{"formula": "Se2S", "sg": "C2", "case": "temperature: 300", "xc": "Boltzmann equation in r2SCAN+rVV10", "average lattice thermal conductivity at 300 K from the Boltzmann transport equation with r2SCAN [W/mK]": 1.77, "r2SCAN BTE phonon thermal conductivity κ_ph in the direction of poorest heat conduction at 300 K [W/mK]": 0.63, "ratio of κ_L in the most conductive direction to that in the least conductive at 300 K (Boltzmann transport, r²SCAN)": 6.06, "average frequency-normalised phonon linewidth at 300 K (Boltzmann transport, r2SCAN) [%]": 3.00, "proportion of κ_L due to wave-like phonon tunnelling at 300 K (Boltzmann equation, r2SCAN) [%]": 3.00}